Calculated properties

crystal & space group & method & result \\
\hline
triclinic Cl6RbTiTl2 & P-1, No. 2 & r²SCAN+U+rVV10 & unit cell volume (Z = 1) 298.4 Å³ \\
tetragonal Cd2STe & P-4m2, No. 115 & PBE+U & unit cell volume 123.8 Å³; number of formula units Z 1 \\
Ag3Au5 & I4/mmm & GGA-PBE & volume of the unit cell 284.5 Å³; number of atoms in the cell 16 \\
In3Al3N5P & P3m1 & GGA-PBEsol & unit cell volume (Z = 1) 172.4 Å³; volume per atom 14.37 Å³ \\
WAg & Cmmm & GGA-PBE & unit cell volume 67.40 Å³; number of formula units Z 2 \\
orthorhombic (H3O)NO3·2H2O & P212121, No. 19 & r²SCAN+rVV10 & unit cell volume 444.6 Å³; number of formula units Z 4 \\
stibivanite (O5Sb2V) & C2/c, No. 15 & r²SCAN+U+rVV10 & volume of the conventional unit cell 460.2 Å³; number of formula units Z 4 \\
cubic Al3Ga & Pm-3m, No. 221 & HISS & unit cell volume (4 atoms) 65.25 Å³ \\